Calculated properties

| Formula | Symmetry | Theory | Remark | top zone-centre optical mode [cm^-1] |
|---|---|---|---|---|
| Dy3WO6(BO3) | P63 | r2SCAN meta-GGA | without LO-TO splitting | 1346 |